crystal  symmetry  system  method  remark  result
BaAu₂Al₃  No. 12  -  r2SCAN  -  DOS(E_F) 0.35 per eV per atom
K₃ScTa₂O₈  No. 164  -  r2SCAN  -  conduction-band effective mass parallel to the ab plane 1.0 m0; m_e* along c 2.8 m0
Hf₃NbCN₃  No. 38  ε_biax = -1.5% in the (001) plane, all other strains zero  HSE06  -  electronic DOS in a window of about ±0.2 eV centered on the Fermi energy 0.240 states/eV per atom; E(ε) − E(0) 12.55 meV/atom; half-trace of the in-plane stress tensor (compression negative) -12.18 GPa
stibioclaudetite (SbAsO₃)  No. 14  Vac_O, Wyck. 4e, frac. coords [0.14, 0.21, 0.57]  HSE06  further charges may be stable  trap level E_t − E_v (0/+2) 1.69 eV; trap depth E_c − E_t (0/+2) 2.81 eV; trap level E_t − E_v (-2/0) 3.76 eV; trap depth E_c − E_t (-2/0) 0.74 eV
MgBeSe₂  No. 113  -  r2SCAN+rVV10  -  magnetic moment 0.0 Bohr magnetons per atom
Cs₂RbSrF₅  No. 71  -  r2SCAN  -  calculated band gap 6.0 eV
C₃H₃LiMnO₆  No. 198  -  r2SCAN+U+rVV10 and HSE06  -  high-frequency dielectric constant 2.28; phonon contribution to the static permittivity 2.44; index of refraction (n) 1.51; linear birefringence 0.000; sub-gap reflectivity R 0.041; electronic polarizability α_e 11.6 Å³ per formula unit
AuAmBr₆  No. 12  -  r2SCAN+rVV10  -  energy above the ground-state hull 78 meV/atom; E_coh 2.84 eV/atom; crystallographic density D_x 5.96 g/cc; formation energy with SOC -0.938 eV/atom
BaPbTi₂O₆  No. 107  -  HSEsol  -  calculated band gap 3.1 eV
NaEuCoH₆  No. 216  -  r2SCAN  -  solar absorptivity of the opaque material 87 %; visible transmittance T_vis at a film thickness of 10 nm 93 %; average interband contribution to Im(ε) in the 800–2500 nm range 3.1
Li₂PdSb  No. 216  -  r2SCAN  -  wavelength of the reflectance dip 540 nm; reflectivity at the dip 5 %
Ba₆Ga₃O  No. 4  -  r2SCAN  -  volume per atom 39 Å^3/atom